Calculated properties

- Ca3Ge (space group Cmcm): r2SCAN meta-GGA Ge quadrupolar asymmetry parameter ηQ 1
- Hf2ZrAu6 (space group C2/m): r2SCAN meta-GGA Hf quadrupolar asymmetry parameter ηQ 0.21, electric field gradient Vzz at Zr -1.87 ×10²¹ V/m², Zr quadrupolar asymmetry parameter ηQ 0.34
- Cu2PS4 (space group I-42m): r2SCAN meta-GGA S quadrupolar asymmetry parameter ηQ 0.37, modulus of the sulfur nuclear quadrupole coupling e²Qq/h 27.3 MHz, position of the highest-frequency peak in the sulfur NQR spectrum 14.0 MHz
- HfRh2Pt (space group P4/mmm): r2SCAN meta-GGA Hf quadrupolar asymmetry parameter ηQ 0.00, electric field gradient Vzz at Rh -3.63 ×10²¹ V/m²
- V2MnFe (space group P4/mmm): r2SCAN meta-GGA Fe quadrupolar asymmetry parameter ηQ 0.00
- ordered Ga0.75Al0.25Sb (space group P-43m): r2SCAN+rVV10 Sb quadrupolar asymmetry parameter ηQ 0.00, modulus of the antimony nuclear quadrupole coupling e²Qq/h 84.6 MHz, position of the highest-frequency peak in the antimony NQR spectrum 25.4 MHz
- RbLiTiCl6 (space group P312): r2SCAN+rVV10 Ti quadrupolar asymmetry parameter ηQ 0.00, modulus of the titanium nuclear quadrupole coupling e²Qq/h 1.47 MHz, position of the highest-frequency peak in the titanium NQR spectrum 0.314 MHz, electric field gradient Vzz at Cl 8.61 ×10²¹ V/m², Cl quadrupolar asymmetry parameter ηQ 0.06, modulus of the chlorine nuclear quadrupole coupling e²Qq/h 17.0 MHz
- ordered K0.5Li0.5FeBr4 (space group P-3): r2SCAN+U+rVV10 Fe quadrupolar asymmetry parameter ηQ 0.21
- HgRe2O8 (space group P-3): r2SCAN+rVV10 Re quadrupolar asymmetry parameter ηQ 0.00
- Ba6RhO2 (space group C2/m): r2SCAN+rVV10 Rh quadrupolar asymmetry parameter ηQ 0.81, O quadrupolar asymmetry parameter ηQ 0.18
- spinel MgIn2O4 (space group Fd-3m): r2SCAN meta-GGA O quadrupolar asymmetry parameter ηQ 0.00, modulus of the oxygen nuclear quadrupole coupling e²Qq/h 0.348 MHz, position of the highest-frequency peak in the oxygen NQR spectrum 0.104 MHz
- ZnAl2Te4 (space group Fd-3m): r2SCAN+rVV10 Te quadrupolar asymmetry parameter ηQ 0.00
- K3Co(NO2)6 (space group Fm-3): r2SCAN+U O quadrupolar asymmetry parameter ηQ 0.60, modulus of the oxygen nuclear quadrupole coupling e²Qq/h 12.9 MHz, position of the highest-frequency peak in the oxygen NQR spectrum 3.65 MHz
- Pd2Pt (space group I4/mmm): r2SCAN meta-GGA Pd quadrupolar asymmetry parameter ηQ 0.00
- Nb3Rh2Ir3 (space group Pmmm): r2SCAN meta-GGA Rh quadrupolar asymmetry parameter ηQ 0.95
- Ta4AuC2P (space group P-6m2): r2SCAN meta-GGA C quadrupolar asymmetry parameter ηQ 0.00, P quadrupolar asymmetry parameter ηQ 0.00
- KLi2SbI6 (space group R-3): r2SCAN+rVV10 Sb quadrupolar asymmetry parameter ηQ 0.00, modulus of the antimony nuclear quadrupole coupling e²Qq/h 5.45 MHz, position of the highest-frequency peak in the antimony NQR spectrum 1.63 MHz, electric field gradient Vzz at I 34.1 ×10²¹ V/m², I quadrupolar asymmetry parameter ηQ 0.11, modulus of the iodine nuclear quadrupole coupling e²Qq/h 568 MHz
- Zn4Be3Si3O12S (space group P-43n): r2SCAN meta-GGA Si quadrupolar asymmetry parameter ηQ 0.00, electric field gradient Vzz at O -6.13 ×10²¹ V/m², O quadrupolar asymmetry parameter ηQ 0.59, modulus of the oxygen nuclear quadrupole coupling e²Qq/h 3.80 MHz, position of the highest-frequency peak in the oxygen NQR spectrum 1.07 MHz, electric field gradient Vzz at S 0.00 ×10²¹ V/m²
- MnAlIrO6 (space group P-31c): r2SCAN+U O quadrupolar asymmetry parameter ηQ 0.80, modulus of the oxygen nuclear quadrupole coupling e²Qq/h 5.23 MHz, position of the highest-frequency peak in the oxygen NQR spectrum 1.43 MHz
- Na2TaPN4 (space group I-4): r2SCAN meta-GGA N quadrupolar asymmetry parameter ηQ 0.31, modulus of the nitrogen nuclear quadrupole coupling e²Qq/h 1.48 MHz, position of the highest-frequency peak in the nitrogen NQR spectrum 1.23 MHz
- LiMgTl (space group P63/mmc): r2SCAN meta-GGA Tl quadrupolar asymmetry parameter ηQ 0.00
- CrNi4Pt7 (space group P-1): r2SCAN meta-GGA Cr quadrupolar asymmetry parameter ηQ 0.96, modulus of the chromium nuclear quadrupole coupling e²Qq/h 2.47 MHz, position of the highest-frequency peak in the chromium NQR spectrum 1.41 MHz
- CaPdSb (space group P-6m2): r2SCAN meta-GGA Sb quadrupolar asymmetry parameter ηQ 0.00, modulus of the antimony nuclear quadrupole coupling e²Qq/h 218 MHz, position of the highest-frequency peak in the antimony NQR spectrum 65.5 MHz
- Ba4TiNb3O12 (space group Im-3m): r2SCAN+U Nb quadrupolar asymmetry parameter ηQ 0.00, modulus of the niobium nuclear quadrupole coupling e²Qq/h 2.36 MHz, position of the highest-frequency peak in the niobium NQR spectrum 0.394 MHz